At the r²SCAN level, tetragonal SnSc2Te4 [I-4m2] shows a unit cell volume (14 atoms) of 437.7 Å³ and a volume per atom of 31.27 Å³.

At the PET-OMAD-S (machine-learned potential) level, orthorhombic Mg7HgSe6Te2 [Amm2] shows a volume of the unit cell of 899.7 Å³ and a number of formula units Z of 2.

According to r2SCAN+SOC, CuMo5 [Cmmm] has a volume of the conventional unit cell of 182.3 Å³, a number of atoms in the cell of 12 and a volume per atom of 15.19 Å³.

At the r²SCAN level, PtPd3Si2Ge2 [Cmc21] shows a unit-cell volume of 497.1 Å³ and a number of formula units Z of 4.

According to r²SCAN, rhombohedral Al2NP [R3m] has a volume of the unit cell (hexagonal axes, 12 atoms) of 179.7 Å³ and a volume per atom of 14.98 Å³.

According to r²SCAN, InAl5Sb2As4 [Pm] has a unit cell volume (Z = 1) of 310.3 Å³.

At the r²SCAN level, monoclinic GaAl3P2As2 [C2] shows a cell volume V (32 atoms) of 691.0 Å³ and a volume per atom of 21.59 Å³.

At the r2SCAN-L level, trigonal V6O [P-31m] shows a unit cell volume of 87.43 Å³, a number of formula units Z of 1 and a volume per atom of 12.49 Å³.